DFT results

hexagonal Cs3Mo2O7Br [P63/mmc] by r2SCAN → total spin moment 0.00 μB per formula unit
tetragonal LaPdGeSi2 [I4mm] by r2SCAN → total spin moment 0.00 μB per formula unit
Ca3N2 [R-3c] by r2SCAN → total spin moment 0.00 μB per formula unit
tetragonal Ba2MnFeO6 [P4/mmm] by LDA → total spin moment 6.69 μB per formula unit